First-principles data

## monoclinic LiVO₃ (space group No. 15)
DFT-r2SCAN results
formation energy: -2.53 eV per atom

## CuZnO2 (space group P42/mmc)
r2SCAN+U results
formation energy: -1.22 eV per atom